DFT results

- La$_2$YSn$_7$ in Cmmm: DFT-r2SCAN volume of the conventional unit cell 565.2 Å³, number of atoms in the cell 20